Computed values

[PBEsol] Mg2CrWO8 (Amm2): cell volume = 304.1 Å³, number of atoms in the cell = 24
[r2SCAN] KCaSbCl6 (P312): cell volume (9 atoms) = 285.2 Å³, volume per atom = 31.69 Å³